[LDA] Ta5Nb [Pmmm]: volume of the unit cell = 105.5 Å³, number of atoms in the cell = 6, volume per atom = 17.59 Å³
[PET-MAD-S 1.6+D3(BJ) (machine-learned potential)] SnPt2S3Se3 [P3m1]: volume of the unit cell = 190.4 Å³, number of atoms in the cell = 9